{"formula": "magnesium silver antimonide", "sg": "Pnma, No. 62", "xc": "r²SCAN", "unit cell volume (12 atoms) [Å³]": 269.2}
{"formula": "Cl1 H1 I1 Pm1", "sg": "R3m, No. 160", "xc": "r2SCAN+rVV10", "volume of the unit cell (hexagonal axes, Z = 3) [Å³]": 293.4, "volume per atom [Å³]": 24.45}
{"formula": "B4 Sc3", "sg": "Immm, No. 71", "xc": "GGA-PBEsol", "volume of the unit cell (14 atoms) [Å³]": 163.3}
{"formula": "La1 Y4", "sg": "R-3m, No. 166", "xc": "HSE", "cell volume (hexagonal axes, 15 atoms) [Å³]": 516.8, "volume per atom [Å³]": 34.45}
{"formula": "Cs1 H1 Sb1", "sg": "C2/m, No. 12", "xc": "r²SCAN", "unit cell volume (Z = 4) [Å³]": 425.4}
{"formula": "Br2 F2 K1 Sb1", "sg": "P2/c, No. 13", "xc": "r2SCAN+rVV10", "volume of the unit cell [Å³]": 314.9, "number of atoms in the cell": 12}
{"formula": "Bi4 Se1 Te2", "sg": "R-3m, No. 166", "xc": "r2SCAN+D4", "conventional cell volume (hexagonal axes, 21 atoms) [Å³]": 710.6}
{"formula": "Ba11 Cd6 Sb12", "sg": "C2/m, No. 12", "xc": "r2SCAN+rVV10", "volume of the conventional unit cell [Å³]": 2094, "number of atoms in the cell": 58}
{"formula": "Cu1 Mo2 Ti1", "sg": "P4mm, No. 99", "xc": "vdW-DF3-opt2", "cell volume V [Å³]": 58.60, "number of formula units Z": 1}
{"formula": "K1 Se2 Y1", "sg": "R3m, No. 160", "xc": "r²SCAN", "unit cell volume (hexagonal axes) [Å³]": 352.0, "number of formula units Z": 3, "volume per atom [Å³]": 29.33}
{"formula": "B1 Na1 O4 V1", "sg": "I-4, No. 82", "xc": "HISS", "cell volume [Å³]": 168.7, "number of atoms in the cell": 14}
{"formula": "CaRu2Al3", "sg": "P4/mmm", "xc": "OFR2", "unit cell volume [Å³]": 97.35, "number of formula units Z": 1}